Simulation summary

SrAl2B2O7 [R32]; PBEsol; E$_{form}$: -2.87 eV atom⁻¹
trigonal CaIr$_2$P$_2$(10$\bar{1}$0) deposited on hexagonal MnTe(11$\bar{2}$0); r²SCAN+rVV10; work of separation (WoS): 1.35 J/m^2; shortest distance across the interface: 2.43 angstrom; interfacial dipole energy: -1.46 eV
AsGaGeS [No. 156]; r²SCAN+rVV10 and r²SCAN (remark: signs depend on the cell's orientation); piezoelectric constant d15: -0.4 pC/N; piezoelectric constant d22: 1.8 pC/N; piezoelectric constant d31: 0.9 pC/N; piezoelectric constant d33: -2.0 pC/N
SrMnAsF [P4/nmm]; r2SCAN; average on-site harmonic force constant for strontium: 94 N/m; average on-site harmonic force constant for manganese: 110 N/m; average on-site harmonic force constant for arsenic: 119 N/m; average on-site harmonic force constant for fluorine: 74 N/m